F_Se in Ba2OSe (space group #31) was studied in r2SCAN+rVV10 with HSE06 band edges, where its no-phonon line energy for hole trapping by the defect in charge state 0 equals 2.74 eV, its E_rel (h⁺ capture at q = 0) equals 0.90 eV, its luminescence peak if a centre of charge 0 captures a hole radiatively equals 1.85 eV and its 300 K emission peak width (FWHM) for capture of a VBM hole by the 0 charge state equals 0.53 eV. Within r2SCAN meta-GGA, Fe2Sn (space group #62) is found to have a magnitude of the Fe spin magnetic moment with spin-orbit coupling of 2.79 μ_B and a net spin moment with SOC of 5.30 μB per formula unit. Within r2SCAN+U, Cu3K2O12Se4 (space group #2) is found to have a volume of 15 Å^3/atom. Within HSE06 hybrid DFT, Ba2P4Si-oP56 is found to have a computed minimum direct band gap of 1.89 eV and a computed band gap with SOC of 1.80 eV. Within r2SCAN meta-GGA, Hf3TaC2N2 (space group Cmmm) is found to have a heat of formation of -1.4 eV atom⁻¹. I2NpS2 (space group #12) was studied in r2SCAN+rVV10, where its cohesive energy (E_coh) equals 3.92 eV atom⁻¹, its volumetric mass density equals 5.35 g/cm³ and its E_form (SOC) equals -1.108 eV atom⁻¹. Within r2SCAN meta-GGA, BiLiMgPt (space group #216) is found to have a heat of formation of -0.5 eV atom⁻¹. Within HSE06 hybrid DFT, NOS2Y3 (space group #12) is found to have a computed minimum direct band gap of 3.35 eV and a computed band gap with SOC of 3.23 eV. Within r2SCAN meta-GGA, Hf5N3Sc (space group #12) is found to have a rigidity modulus of 95 GPa and a modulus of elasticity in tension of 244 GPa. Within HSE06+D3(BJ), Vac_Te^{×} in ordered SnS1.5Te0.5 (space group #156) (calculated in a cell of 24 atoms) is found to have a DOS within ~0.4 eV of EF of 0.203 states/eV per atom. AgCaIn4 (space group #63) was studied in r2SCAN meta-GGA, where its electric field gradient (EFG) Vzz at calcium nuclei equals 1.23 ×10²¹ V/m², its asymmetry parameter η of the Ca EFG tensor equals 0.33, its magnitude of the Ca quadrupole coupling constant equals 1.22 MHz, its highest Ca NQR frequency equals 0.258 MHz, its electric field gradient (EFG) Vzz at silver nuclei equals 0.86 ×10²¹ V/m² and its asymmetry parameter η of the Ag EFG tensor equals 0.39. Within r2SCAN meta-GGA, Mg5Pd2Sr (space group #71) is found to have a Fermi-level density of states of 0.54 per eV per atom.